Calculated properties

At the rVV10 level, ordered MgCl₁.₅Br₀.₅ (Pmm2, no. 25) shows a formation energy per atom of -1.92 eV atom⁻¹.